tetragonal Bi2IO4Tb (space group P4/mmm) was studied in r2SCAN shifted to the HSE06 gap (remark: 4f levels left out), where its calculated absorption threshold measured from the band-gap energy equals 0.53 eV, its absorption threshold for vertical transitions at α = 10 μm⁻¹ equals 3.54 eV, its direct absorption coefficient at 589 nm equals 0.00 per μm and its ideal solar conversion efficiency of a 0.5 micron thick PV cell without phonon-assisted absorption equals 6.9 %.
triclinic BaNiS3Sc (space group P-1) was studied in r2SCAN shifted to the HSE06 gap, where its calculated absorption threshold measured from the band-gap energy equals 0.04 eV, its absorption threshold for vertical transitions at α = 10 μm⁻¹ equals 1.67 eV and its ideal solar conversion efficiency of a 0.5 micron thick PV cell without phonon-assisted absorption equals 32.0 %.
Within r2SCAN shifted to the HSE06 gap + SOC, Bi2TeSI2 (space group Pm) is found to have a calculated absorption threshold measured from the band-gap energy of 0.21 eV, an absorption threshold for vertical transitions at α = 10 μm⁻¹ of 1.44 eV, a direct absorption coefficient at 589 nm of 19 per μm and an ideal solar conversion efficiency of a 0.5 micron thick PV cell without phonon-assisted absorption of 25.4 %.
Within r2SCAN+rVV10 shifted to the HSE06 gap, tetragonal Br4K2Pd (space group P4/mmm) is found to have a calculated absorption threshold measured from the band-gap energy of 0.99 eV, an absorption threshold for vertical transitions at α = 10 μm⁻¹ of 3.86 eV, a direct absorption coefficient at 589 nm of 0.00 per μm and an ideal solar conversion efficiency of a 0.5 micron thick PV cell without phonon-assisted absorption of 1.6 %.
Within r2SCAN+rVV10 shifted to the HSE06 gap, orthorhombic AlAs2Cs2Li (space group Ibam) is found to have a calculated absorption threshold measured from the band-gap energy of 0.22 eV, an absorption threshold for vertical transitions at α = 10 μm⁻¹ of 2.91 eV, a direct absorption coefficient at 589 nm of 0.00 per μm and an ideal solar conversion efficiency of a 0.5 micron thick PV cell without phonon-assisted absorption of 12.8 %.
RbCuSe4 (space group P212121) was studied in r2SCAN+rVV10 shifted to the HSE06 gap, where its calculated absorption threshold measured from the band-gap energy equals 0.06 eV, its absorption threshold for vertical transitions at α = 10 μm⁻¹ equals 2.00 eV, its direct absorption coefficient at 589 nm equals 17 per μm and its ideal solar conversion efficiency of a 0.5 micron thick PV cell without phonon-assisted absorption equals 24.7 %.
Within r2SCAN shifted to the HSE06 gap + SOC, orthorhombic AlBiS3 (space group Ama2) is found to have a calculated absorption threshold measured from the band-gap energy of 0.31 eV, an absorption threshold for vertical transitions at α = 10 μm⁻¹ of 2.62 eV, a direct absorption coefficient at 589 nm of 0.00 per μm and an ideal solar conversion efficiency of a 0.5 micron thick PV cell without phonon-assisted absorption of 12.7 %.
O3-type CrNaS2 was studied in r2SCAN shifted to the HSE06 gap, where its calculated absorption threshold measured from the band-gap energy equals 0.50 eV, its absorption threshold for vertical transitions at α = 10 μm⁻¹ equals 2.97 eV, its direct absorption coefficient at 589 nm equals 0.00 per μm and its ideal solar conversion efficiency of a 0.5 micron thick PV cell without phonon-assisted absorption equals 5.1 %.
monoclinic As4Fe (space group C2/m) was studied in r2SCAN shifted to the HSE06 gap, where its calculated absorption threshold measured from the band-gap energy equals 0.46 eV, its absorption threshold for vertical transitions at α = 10 μm⁻¹ equals 1.56 eV, its direct absorption coefficient at 589 nm equals 21 per μm and its ideal solar conversion efficiency of a 0.5 micron thick PV cell without phonon-assisted absorption equals 17.0 %.
monoclinic F5Li3Ni3O3 (space group Cm) was studied in r2SCAN+U shifted to the HSE06 gap, where its calculated absorption threshold measured from the band-gap energy equals 0.52 eV, its absorption threshold for vertical transitions at α = 10 μm⁻¹ equals 2.42 eV, its direct absorption coefficient at 589 nm equals 0.00 per μm and its ideal solar conversion efficiency of a 0.5 micron thick PV cell without phonon-assisted absorption equals 12.5 %.
Within r2SCAN shifted to the HSE06 gap, monoclinic AsGa3S3 (space group Cm) is found to have a calculated absorption threshold measured from the band-gap energy of 0.74 eV, an absorption threshold for vertical transitions at α = 10 μm⁻¹ of 3.50 eV, a direct absorption coefficient at 589 nm of 0.81 per μm and an ideal solar conversion efficiency of a 0.5 micron thick PV cell without phonon-assisted absorption of 14.3 %.
trigonal CdIO6Rh (space group P-31c) was studied in r2SCAN shifted to the HSE06 gap, where its calculated absorption threshold measured from the band-gap energy equals 0.57 eV, its absorption threshold for vertical transitions at α = 10 μm⁻¹ equals 3.36 eV, its direct absorption coefficient at 589 nm equals 0.00 per μm and its ideal solar conversion efficiency of a 0.5 micron thick PV cell without phonon-assisted absorption equals 5.3 %.